Br₂Cl₆Pu (C2/c) / r2SCAN+rVV10 shifted to the HSE06 gap / long-wavelength refractive index: 2.01 / high-frequency relative permittivity: 4.03 / index of refraction at 589 nm: 2.17 / double refraction at long wavelengths: 0.441 / birefringence value (Δn) at λ = 589 nm: 0.560 / direct absorption edge (α = 1 μm⁻¹): 2.03 eV
magnesium indium vanadium oxide MgInVO₄ (C2/m) / r2SCAN+U shifted to the HSE06 gap / long-wavelength refractive index: 1.92 / high-frequency relative permittivity: 3.67 / index of refraction at 589 nm: 1.97 / double refraction at long wavelengths: 0.091 / birefringence value (Δn) at λ = 589 nm: 0.136 / Abbe number: 20
C12H9ClMnN8 (P-1) / r2SCAN+rVV10 shifted to the HSE06 gap / long-wavelength refractive index: 1.92 / high-frequency relative permittivity: 3.70 / index of refraction at 589 nm: 2.03 / double refraction at long wavelengths: 0.456 / birefringence value (Δn) at λ = 589 nm: 0.594 / direct absorption edge (α = 1 μm⁻¹): 2.07 eV
BrO₂SbSn (Cmcm) / r2SCAN shifted to the HSE06 gap / long-wavelength refractive index: 2.46 / high-frequency relative permittivity: 6.03 / index of refraction at 589 nm: 2.61 / double refraction at long wavelengths: 0.142 / birefringence value (Δn) at λ = 589 nm: 0.152 / direct absorption edge (α = 1 μm⁻¹): 2.77 eV
Ba3SrCa2W2O12 (P1) / r2SCAN shifted to the HSE06 gap / long-wavelength refractive index: 2.04 / high-frequency relative permittivity: 4.16 / index of refraction at 589 nm: 2.09 / double refraction at long wavelengths: 0.009 / birefringence value (Δn) at λ = 589 nm: 0.009 / Abbe number: 28
InP₃Si (Pnma) / r2SCAN shifted to the HSE06 gap / long-wavelength refractive index: 3.56 / high-frequency relative permittivity: 12.7 / index of refraction at 589 nm: 4.32 / double refraction at long wavelengths: 0.194 / birefringence value (Δn) at λ = 589 nm: 0.367 / direct absorption edge (α = 1 μm⁻¹): 1.52 eV
manganese tin oxide Mn₅SnO₈ (P1) / r2SCAN+U shifted to the HSE06 gap / long-wavelength refractive index: 2.44 / high-frequency relative permittivity: 5.93 / index of refraction at 589 nm: 2.08 / double refraction at long wavelengths: 0.344 / birefringence value (Δn) at λ = 589 nm: 0.844 / direct absorption edge (α = 1 μm⁻¹): 1.32 eV
lithium ruthenium oxide Li₅RuO₅ (C2/m) / r2SCAN shifted to the HSE06 gap / long-wavelength refractive index: 2.20 / high-frequency relative permittivity: 4.84 / index of refraction at 589 nm: 2.38 / double refraction at long wavelengths: 0.213 / birefringence value (Δn) at λ = 589 nm: 0.362 / Abbe number: 6.7